Computed values

Compound & Symmetry & Case & Method & (+/2+) defect level above the top of the valence band [eV] & (+/2+) defect level below the bottom of the conduction band [eV] & (0/+) defect level above the top of the valence band [eV] & (0/+) defect level below the bottom of the conduction band [eV] & (-/0) defect level above the top of the valence band [eV] & (-/0) defect level below the bottom of the conduction band [eV] \\
\hline
TiMg3SrN4 & I41/a & Ti_Mg, site 16f at 0.02 0.41 0.06 & HSE06 & 2.75 & 0.84 & 3.12 & 0.47 & 3.30 & 0.29 \\